Calculated properties

According to vdW-DF3-opt1, HfZrSnS6 [Cm] (+1% biaxial strain in the (001) plane) has a strain energy of 2.011 meV/atom and an average of the two in-plane principal stresses (tension taken as positive) of 1.446 GPa. At the DFT (r2SCAN) level, LiNbO2 [P63/mmc] (+2% biaxial strain in the (10-10) plane) shows a strain energy of 8.273 meV/atom and an average of the two in-plane principal stresses (tension taken as positive) of 6.674 GPa. At the DFT-PBEsol level, C<sub>2</sub>SiTi [P6<sub>3</sub>mc, #186] (under biaxial strain of -1.5% in the (10-10) plane) shows a strain energy of 5.556 meV/atom and an average of the two in-plane principal stresses (tension taken as positive) of -5.036 GPa. At the PET-OMAD-S (machine-learned potential) level, GaSrZn<sub>3</sub> [I4mm, #107] (under biaxial strain of +0.75% in the (110) plane) shows a strain energy of 0.558 meV/atom and an average of the two in-plane principal stresses (tension taken as positive) of 0.607 GPa. At the DFT (r2SCAN) level, CsCl-type HK (under biaxial strain of +1.2% in the (001) plane) shows a strain energy of 0.916 meV/atom and an average of the two in-plane principal stresses (tension taken as positive) of 0.623 GPa. At the N12 level, brookite TiO2 [Pbca] (+6.75% shear strain between [100] and [001]) shows a strain energy of 15.30 meV/atom and a shearing stress (τ) of 6.851 GPa. According to DFT (r2SCAN), In<sub>2</sub>STe [Ima2, #46] (+2.4% equibiaxial strain in (001), other strain components zero) has a strain energy of 5.708 meV/atom and an average of the two in-plane principal stresses (tension taken as positive) of 1.248 GPa. According to rigid-ion Morse (force field), tetragonal BaO<sub>3</sub>Ti [P4mm, #99] (+2.4% [110] uniaxial strain, lateral dimensions fixed) (remark: doubtful) has a strain energy of 6.744 meV/atom and a uniaxial normal stress (compression negative) of 6.833 GPa. According to PET-OMAD-S (machine-learned potential), cristobalite-type GeO<sub>2</sub> [P4<sub>1</sub>2<sub>1</sub>2, #92] (+2.25% [100] uniaxial strain, lateral dimensions fixed) has a strain energy of 0.963 meV/atom and a uniaxial normal stress (compression negative) of 0.941 GPa. According to DFT (r2SCAN), Ba<sub>3</sub>Cu<sub>2</sub>O<sub>5</sub>S<sub>2</sub>Sc<sub>2</sub> [I4/mmm, #139] (under uniaxial strain of -0.75% in the [001] direction) has a strain energy of 0.226 meV/atom and a uniaxial normal stress (compression negative) of -0.576 GPa. At the DFT-PBEsol level, α-Li<sub>2</sub>O (under +6.75% shear between [001] and [110]) shows a strain energy of 6.667 meV/atom and a shearing stress (τ) of 3.934 GPa. At the DFT (LDA) level, Te<sub>4</sub>TiZr [P2/m, #10] (under biaxial strain of +2.4% in the (100) plane) shows a strain energy of 7.981 meV/atom and an average of the two in-plane principal stresses (tension taken as positive) of 2.232 GPa. According to DFT-PBEsol, GeSi<sub>5</sub> [P3m1, #156] (under biaxial strain of -2.25% in the (0001) plane) has a strain energy of 14.15 meV/atom and an average of the two in-plane principal stresses (tension taken as positive) of -5.090 GPa. According to MACE-MPA-0 (machine-learned potential), Cu<sub>2</sub>NiO<sub>4</sub>Si [P2/m, #10] (under uniaxial strain of +0.8% in the [001] direction) has a strain energy of 0.576 meV/atom and a uniaxial normal stress (compression negative) of 2.214 GPa. At the DFT (LDA) level, F<sub>6</sub>KRhSr [P312, #149] (under biaxial strain of +1.5% in the (11-20) plane) shows a strain energy of 1.243 meV/atom and an average of the two in-plane principal stresses (tension taken as positive) of 0.830 GPa. According to DFT (LDA), InGa3PSb2As [Pmm2] (-2% uniaxial strain along [001]) has a strain energy of 2.059 meV/atom and a uniaxial normal stress (compression negative) of -1.236 GPa.